* KIrO2 (potassium iridium oxide) (space group R-3m): r2SCAN ΔHf -1.1 eV per atom